YNiSn2 (Cmcm); DFT-r2SCAN; density of states at the Fermi energy including spin-orbit interaction: 0.40 per eV per atom
Ta4AuC3 (P6_3/mmc); DFT-r2SCAN; density of states at the Fermi energy including spin-orbit interaction: 0.43 per eV per atom
Fe2NiIr (I4/mmm); DFT-r2SCAN; density of states at the Fermi energy including spin-orbit interaction: 0.60 per eV per atom; SOC-corrected cohesive energy: 5.15 eV/atom
Sc4RuSb (P2_1/m); DFT-r2SCAN; density of states at the Fermi energy including spin-orbit interaction: 0.57 per eV per atom
Hf12Al3Sn (P4/mmm); DFT-r2SCAN; density of states at the Fermi energy including spin-orbit interaction: 0.75 per eV per atom
Ti2TeS2 (P2_1/m); DFT-r2SCAN; density of states at the Fermi energy including spin-orbit interaction: 0.36 per eV per atom
Sr2MgIr2 (C2/c); DFT-r2SCAN; density of states at the Fermi energy including spin-orbit interaction: 0.58 per eV per atom
Sc8AsP3Te4 (R-3m); DFT-r2SCAN; density of states at the Fermi energy including spin-orbit interaction: 0.45 per eV per atom